{"formula": "IrAu3", "sg": "#221", "xc": "DFT-PBEsol", "conventional cell volume [Å³]": 65.68, "number of formula units Z": 1}
{"formula": "lithium alanate", "sg": "#152", "xc": "DFT-r2SCAN", "unit-cell volume [Å³]": 234.5, "number of atoms in the cell": 18}